At the r2SCAN+D3(BJ) level, a 2D sheet of orthorhombic TaMoS₃Se [Pmc2₁] (2 layers thick) shows a cleavage energy of 0.48 J/m^2.

According to r2SCAN+rVV10, a 2D sheet of monoclinic SnGeS₂Se₂ [P2₁/m] (4 layers thick) has a cleavage energy of 0.31 J/m^2.

According to rev-vdW-DF2, a 2D sheet of rhombohedral MgNi₃F₈ [R3̄m] (2 layers thick) has a cleavage energy of 0.24 J/m^2.

According to rVV10, a 2D sheet of tetragonal Ti₃Te₂ [I4/mmm] (2 layers thick) has a cleavage energy of 0.54 J/m^2.

According to MACE-MPA-0+D3(BJ) (machine-learned potential), a 2D sheet of rhombohedral MgAl₂Se₄ [R3̄m] (1 layer thick) has a cleavage energy of 0.30 J/m^2.

At the HSE06+D3 level, a 2D sheet of monoclinic ordered HfSe₁.₅Te₀.₅ [Pm] (1 layer thick) shows a cleavage energy of 0.24 J/m^2.

At the r2SCAN+D3(BJ) level, a 2D sheet of orthorhombic Mg₃Sn₅O₈ [Cmm2] (2 layers thick) shows a cleavage energy of 0.37 J/m^2.

According to rVV10, a 2D sheet of rhombohedral ordered Zr₀.₇₅Ti₀.₂₅Se₂ [R3̄m] (1 layer thick) has a cleavage energy of 0.36 J/m^2.

At the rVV10 level, a 2D sheet of monoclinic MgB₂F₈ [C2/m] (2 layers thick) shows a cleavage energy of 0.30 J/m^2.

At the rVV10 level, a 2D sheet of monoclinic Hf₂Sn₃Se₁₀ [C2/m] (2 layers thick) shows a cleavage energy of 0.40 J/m^2.

According to SevenNet-l3i5+D3(BJ) (machine-learned potential), a sheet of ZrS2 [R-3m] (2 layers) has a cleavage energy of 0.39 J/m^2.

At the rVV10 level, a sheet of SnZrO3 [R-3] (3 layers) shows a cleavage energy of 0.33 J/m^2.